First-principles data

At the AM05 level, tetragonal PdAuNi₂Sn₈ (I4/mmm, tetragonal) shows a volume of the unit cell of 517.9 Å³ and a number of atoms in the cell of 24.

At the PBEsol level, rhombohedral Ti₂YS (R3m, rhombohedral) shows a volume of the unit cell (hexagonal axes, Z = 3) of 236.0 Å³.